Simulation summary

Crystal  Symmetry  Case  Method  Remark  Result
HfVInC (hafnium vanadium indium carbide)  P6$_{3}$mc, No. 186  -  DFT-r2SCAN  -  ħω_p (intraband, unscreened) 2.72 eV; minimum unscreened plasma energy over polarizations 1.22 eV; lowest volume plasmon energy E$_{p}$ 16.49 eV; solar absorptivity of the opaque material 47 %; luminous transmittance of a 10 nm thick film 22 %; hyperbolic bandwidth 0.10 eV
rock-salt CdO(100)/rhombohedral RbSmO$_{2}$(10$\bar{1}$4) stack  -  -  r2SCAN+rVV10  -  separation work 0.81 J m⁻²; shortest nearest-neighbour distance across the interface 2.32 Å; dipole potential step across the interface 1.40 eV
amorphous Se$_{86}$As$_{8}$S$_{6}$  -  -  DFT-r2SCAN  a learned potential made the glass  DC dielectric constant 8.672
Cd$_{3}$Te$_{2}$S  P3m1, No. 156  gap: HSE06, wavelength: 589, thickness: 500  r2SCAN with spin-orbit coupling, by independent particles and with the shift to HSE06's gap, where absorption reaches 1 per μm  -  absorption onset (α = 1 μm⁻¹) with SOC 0.93 eV
Ca3La2Pt4  P21/c  -  DFT-r2SCAN  -  5d orbital population per La atom (occupied states) 2.1; DOS-weighted average of E − E$_{F}$ over occupied La 5d states -2.64 eV; 4f orbital population per La atom (occupied states) 0.2; DOS-weighted average of E − E$_{F}$ over occupied La 4f states -2.46 eV; 5d orbital population per Pt atom (occupied states) 9.3; DOS-weighted average of E − E$_{F}$ over occupied Pt 5d states -3.20 eV
Be3Mn4Ge3O12S  P-43n  -  r2SCAN+U and HSE06  -  high-frequency dielectric constant ε$_{∞}$ 3.12; ionic permittivity 3.71; index of refraction 1.77; birefringence Δn 0.000; sub-gap reflectivity R 0.077; electronic part of the polarisability (α$_{el}$) 29.9 Å³ per formula unit
MnFeSi$_{2}$ (manganese iron silicide)  P2$_{1}$, No. 4  -  DFT-r2SCAN  -  incompressibility 192 GPa
Nb$_{2}$SSe$_{3}$  P3m1, No. 156  -  DFT (LDA)  -  formation energy from the elements -0.98 eV per atom